formula  symmetry  experimental value  theory  result
Mg6MnVO8  P4/mmm  -  r2SCAN+U shifted to the HSE06 gap  refractive index at 589 nm (across c) 1.88; refractive index at 589 nm (along c) 1.82
Ba3MgIrO6  R-3c  -  r2SCAN shifted to the HSE06 gap  refractive index at 589 nm (across c) 1.84; refractive index at 589 nm (along c) 0.27
H5 Na1 Rb4  R-3m, #166  -  r2SCAN shifted to the HSE06 gap  refractive index at 589 nm (across c) 1.68; refractive index at 589 nm (along c) 1.67
C11H14N2O7S  P21, #4  -  r2SCAN+rVV10 shifted to the HSE06 gap  refractive index at 589 nm (at 43° from c) 1.58; refractive index at 589 nm (along b) 1.71; refractive index at 589 nm (at 43° from a) 1.80
Ag2 K2 Pu1 Se4  C2/m, #12  -  r2SCAN+rVV10 shifted to the HSE06 gap  refractive index at 589 nm (at 4° from a) 2.41; refractive index at 589 nm (along b) 2.45; refractive index at 589 nm (nearly perpendicular to the ab plane) 2.60
C16H20N2OS  P-1  -  r2SCAN+rVV10 shifted to the HSE06 gap  refractive index at 589 nm (at 45° from c) 1.67; refractive index at 589 nm (at 30° from b) 1.74; refractive index at 589 nm (at 50° from a) 1.93
Al2O3 (alumina)  C2/c, #15  Al2O3 (phase not stated): refractive index 1.7688 (single crystal, at 576.96 nm, in the basal plane, 297 K)  r2SCAN shifted to the HSE06 gap  refractive index at 589 nm (nearly perpendicular to the bc plane) 1.58; refractive index at 589 nm (along b) 1.58; refractive index at 589 nm (at 9° from c) 1.60
C4H4N6O7  P-1, #2  -  r2SCAN+rVV10 shifted to the HSE06 gap  refractive index at 589 nm (at 49° from b) 1.65; refractive index at 589 nm (at 8° from c) 1.68; refractive index at 589 nm (at 42° from a) 1.88
Cr1 In3 S6  R3, #146  -  r2SCAN shifted to the HSE06 gap  refractive index at 589 nm (across c) 3.12; refractive index at 589 nm (along c) 3.15
Al2 O9 Sr3 W1  P-3m1, #164  -  r2SCAN shifted to the HSE06 gap  refractive index at 589 nm (across c) 2.09; refractive index at 589 nm (along c) 2.10
BaRuTeO6  P312  -  r2SCAN shifted to the HSE06 gap  refractive index at 589 nm (across c) 2.75; refractive index at 589 nm (along c) 1.96
SrTi2F10  C2/c  -  r2SCAN shifted to the HSE06 gap  refractive index at 589 nm (at 3° from a) 1.61; refractive index at 589 nm (nearly perpendicular to the ab plane) 1.64; refractive index at 589 nm (along b) 1.65
Nd(HCO2)3  R3m  -  r2SCAN shifted to the HSE06 gap  refractive index at 589 nm (across c) 1.72; refractive index at 589 nm (along c) 1.70
Cr1 O11 P4  P21/c, #14  -  r2SCAN+U shifted to the HSE06 gap  refractive index at 589 nm (along b) 1.56; refractive index at 589 nm (at 17° from c) 1.59; refractive index at 589 nm (at 33° from a) 1.60
As2 Ba6 Cl3 Rh1  C2/m, #12  -  r2SCAN+rVV10 shifted to the HSE06 gap  refractive index at 589 nm (nearly perpendicular to the ab plane) 3.31; refractive index at 589 nm (at 3° from a) 3.84; refractive index at 589 nm (along b) 4.04
Br2 Ho1 Se2 Y1  Pmm2, #25  -  r2SCAN+rVV10 shifted to the HSE06 gap  refractive index at 589 nm (along a) 2.32; refractive index at 589 nm (along b) 2.46; refractive index at 589 nm (along c) 2.21